Simulation summary

Within DFT-r2SCAN, monoclinic LuRhF<sub>7</sub> [P2<sub>1</sub>] is found to have an electron mass (along b) of 18 m_e, an electron mass (at 20° from a) of 20 m_e and an electron mass (at 7° from [101]) of 28 m_e. Within r2SCAN+rVV10, hexagonal Cs<sub>6</sub>CaS<sub>4</sub> [P6<sub>3</sub>mc] is found to have an electron mass (in the ab plane) of 0.60 m_e and an electron mass (along c) of 0.53 m_e.